DFT results

the study of adsorption in HSE06 (starting from r2SCAN's structures) gives the (0001) surface of α-Ga2O3 in R-3c a HSE06 ΔE_ads(H) of 0.47 eV.